Simulation summary

Within DFT (r2SCAN), Zr2SiPSe2 (P-4m2, No. 115) is found to have a volume of the unit cell of 121.4 Å³, a number of atoms in the cell of 6 and a volume per atom of 20.24 Å³.
Within DFT (PBEsol), Mg3Zn2CdTe6 (magnesium zinc cadmium telluride) (P31m, No. 157) is found to have a volume of the unit cell of 379.4 Å³ and a number of atoms in the cell of 12.
Pb3SnS4 (Pmn21) was studied in DFT (PBEsol), where its volume of the unit cell equals 404.5 Å³, its number of formula units Z equals 2 and its volume per atom equals 25.28 Å³.
Within PET-MAD-S 1.6 (machine-learned potential), Sr2ZnN2 (I4/mmm) is found to have a volume of the unit cell (Z = 2) of 189.2 Å³ and a volume per atom of 18.92 Å³.
Within DFT (PBEsol), the Hf-Ni-Bi compound HfNiBi (F-43m, No. 216) is found to have a volume of the unit cell (12 atoms) of 235.9 Å³.
Within DFT (r2SCAN), the Nb-Ni compound Nb5Ni (Cmmm, No. 65) is found to have a volume of the unit cell (12 atoms) of 201.0 Å³.
Au5GaP (gold gallium phosphide) (P4/mmm, No. 123) was studied in MACE-MPA-0 (machine-learned potential), where its volume of the unit cell equals 127.8 Å³, its number of atoms in the cell equals 7 and its volume per atom equals 18.25 Å³.
BaMoRuAs2 (barium molybdenum ruthenium arsenide) (I-4m2, No. 119) was studied in SevenNet-0 (machine-learned potential), where its volume of the unit cell (Z = 2) equals 221.8 Å³ and its volume per atom equals 22.18 Å³.